Computed values

Task: estimate the PBEsol result for Si: silicon with 1 B and 1 F added, and 3 Si removed, in charge state −1, structure 04f937.
Answer: total energy change from the initial state -0.13 eV